Within r²SCAN, monoclinic K2MgPt2O6 (C2/m, No. 12) is found to have a modulus of rigidity (G) of 48.2 GPa, an E-modulus of 123 GPa, a lateral contraction ratio ν of 0.28, a calculated density of 6.46 g/cm3, a bulk modulus −V(∂P/∂V) of 89.4 GPa and an AU of 1.4.

Within r²SCAN, cubic Zn4OS3 (P-43m, No. 215) is found to have a modulus of rigidity (G) of 36.6 GPa, an E-modulus of 96.8 GPa, a lateral contraction ratio ν of 0.32, a calculated density of 4.47 g/cm3, a bulk modulus −V(∂P/∂V) of 91.1 GPa and an AU of 0.84.

triclinic Bi25FeO39 (P1, No. 1) was studied in r2SCAN+U, where its modulus of rigidity (G) equals 30.9 GPa, its E-modulus equals 76.6 GPa, its lateral contraction ratio ν equals 0.24, its calculated density equals 9.12 g/cm3, its bulk modulus −V(∂P/∂V) equals 48.3 GPa and its AU equals 0.60.

Within r2SCAN+rVV10, tetragonal MgInBi2 (P4/mmm, No. 123) is found to have a modulus of rigidity (G) of 6.8 GPa, an E-modulus of 19.3 GPa, a lateral contraction ratio ν of 0.43, a calculated density of 8.31 g/cm3, a bulk modulus −V(∂P/∂V) of 42.5 GPa and an AU of 3.3.

tetragonal PrMnO4 (I4_1/amd, No. 141) was studied in r²SCAN, where its modulus of rigidity (G) equals 38 GPa and its E-modulus equals 103 GPa.

monoclinic Zr2W2C3 (C2/m, No. 12) was studied in r²SCAN, where its modulus of rigidity (G) equals 129 GPa, its E-modulus equals 328 GPa, its lateral contraction ratio ν equals 0.27, its calculated density equals 10.6 g/cm3, its bulk modulus −V(∂P/∂V) equals 229 GPa and its AU equals 0.73.

orthorhombic Ti2NbAl was studied in r²SCAN, where its modulus of rigidity (G) equals 62.3 GPa, its E-modulus equals 162 GPa, its lateral contraction ratio ν equals 0.30, its calculated density equals 5.34 g/cm3, its bulk modulus −V(∂P/∂V) equals 134 GPa and its AU equals 0.14.

Within r2SCAN+rVV10, tetragonal Mg3MnTe4 (P-4m2, No. 115) is found to have a modulus of rigidity (G) of 12.8 GPa, an E-modulus of 34.7 GPa, a lateral contraction ratio ν of 0.35, a calculated density of 4.04 g/cm3, a bulk modulus −V(∂P/∂V) of 39.5 GPa and an AU of 0.95.

orthorhombic LaYGaSi (Amm2, No. 38) was studied in r²SCAN, where its modulus of rigidity (G) equals 47.0 GPa, its E-modulus equals 115 GPa, its lateral contraction ratio ν equals 0.22, its calculated density equals 5.41 g/cm3, its bulk modulus −V(∂P/∂V) equals 68.9 GPa and its AU equals 0.25.

Within r²SCAN, orthorhombic DyMn2 (Cmcm, No. 63) is found to have a modulus of rigidity (G) of 41.7 GPa, an E-modulus of 99.7 GPa, a lateral contraction ratio ν of 0.20, a calculated density of 7.77 g/cm3, a bulk modulus −V(∂P/∂V) of 54.5 GPa and an AU of 0.09. When DyMn2 (C15, Fd-3m) is measured, the bulk modulus is 63.2 GPa.

Within r²SCAN, tetragonal ZrPd6Bi (P4/mmm, No. 123) is found to have a modulus of rigidity (G) of 56.7 GPa, an E-modulus of 152 GPa, a lateral contraction ratio ν of 0.34, a calculated density of 11.7 g/cm3, a bulk modulus −V(∂P/∂V) of 157 GPa and an AU of 0.18.

Within r²SCAN, ZrO2 (P4/n) is found to have a modulus of rigidity (G) of 111 GPa and an E-modulus of 284 GPa. In experiments on ZrO2 (phase not stated), the shear modulus is 95 GPa (ceramic, 298 K, dense, CaO-stabilised) and the Young's modulus is 200 GPa (structural ceramic).

Within r²SCAN, trigonal Mg6SnO3 (P-3m1, No. 164) is found to have a modulus of rigidity (G) of 43 GPa and an E-modulus of 109 GPa.

Hf3Pd4Sb4 (I-42m) was studied in r²SCAN, where its modulus of rigidity (G) equals 46.4 GPa, its E-modulus equals 123 GPa, its lateral contraction ratio ν equals 0.32, its calculated density equals 9.66 g/cm3, its bulk modulus −V(∂P/∂V) equals 115 GPa and its AU equals 0.25.

trigonal Sc3Zr4Tc16Zn (P3m1, No. 156) was studied in r²SCAN, where its modulus of rigidity (G) equals 40 GPa and its E-modulus equals 112 GPa.

orthorhombic Y4ZnSi3 (Pmm2, No. 25) was studied in r²SCAN, where its modulus of rigidity (G) equals 60.1 GPa, its E-modulus equals 146 GPa, its lateral contraction ratio ν equals 0.21, its calculated density equals 4.70 g/cm3, its bulk modulus −V(∂P/∂V) equals 84.2 GPa and its AU equals 0.30.

cubic Ba4MgSn3O12 (Im-3m, No. 229) was studied in r²SCAN, where its modulus of rigidity (G) equals 68.1 GPa, its E-modulus equals 174 GPa, its lateral contraction ratio ν equals 0.28, its calculated density equals 6.56 g/cm3, its bulk modulus −V(∂P/∂V) equals 131 GPa and its AU equals 0.01.

Within r2SCAN+rVV10, rhombohedral SbAs3 (R-3m, No. 166) is found to have a modulus of rigidity (G) of 22.4 GPa, an E-modulus of 56.5 GPa, a lateral contraction ratio ν of 0.26, a calculated density of 5.86 g/cm3, a bulk modulus −V(∂P/∂V) of 31.8 GPa and an AU of 5.8.

BaGdZn2Ge2 (P63/mmc) was studied in r²SCAN, where its modulus of rigidity (G) equals 45 GPa and its E-modulus equals 110 GPa.

cubic Cs3IrH6 (Fm-3m, No. 225) was studied in r²SCAN, where its modulus of rigidity (G) equals 12.8 GPa, its E-modulus equals 32.6 GPa, its lateral contraction ratio ν equals 0.27, its calculated density equals 5.27 g/cm3, its bulk modulus −V(∂P/∂V) equals 23.6 GPa and its AU equals 0.11.

Within r²SCAN, cubic ScRhZn4 (F-43m, No. 216) is found to have a modulus of rigidity (G) of 85.1 GPa, an E-modulus of 211 GPa, a lateral contraction ratio ν of 0.24, a calculated density of 7.90 g/cm3, a bulk modulus −V(∂P/∂V) of 133 GPa and an AU of 0.00.

SrVMoO6 (P1) was studied in r2SCAN+U, where its modulus of rigidity (G) equals 42.3 GPa, its E-modulus equals 111 GPa, its lateral contraction ratio ν equals 0.31, its calculated density equals 4.49 g/cm3, its bulk modulus −V(∂P/∂V) equals 88.3 GPa and its AU equals 1.4.

Within r²SCAN, orthorhombic ScZr2PdCu2Al3 (Amm2, No. 38) is found to have a modulus of rigidity (G) of 63.5 GPa, an E-modulus of 163 GPa, a lateral contraction ratio ν of 0.29, a calculated density of 5.91 g/cm3, a bulk modulus −V(∂P/∂V) of 127 GPa and an AU of 0.64.

tetragonal ScTiSn (P4/nmm, No. 129) was studied in r²SCAN, where its modulus of rigidity (G) equals 41.7 GPa, its E-modulus equals 108 GPa, its lateral contraction ratio ν equals 0.29, its calculated density equals 5.41 g/cm3, its bulk modulus −V(∂P/∂V) equals 87.3 GPa and its AU equals 3.0.